r2SCAN gives ScY5N6 [No. 12] a vibrational Helmholtz energy A_vib at 50 K of 56 meV/atom, a vibrational Helmholtz energy A_vib at 100 K of 55 meV/atom, a vibrational Helmholtz energy A_vib at 200 K of 46 meV/atom, a vibrational Helmholtz energy A_vib at 298 K of 28 meV/atom, a vibrational Helmholtz energy A_vib at 600 K of -63 meV/atom and a vibrational Helmholtz energy A_vib at 1000 K of -242 meV/atom.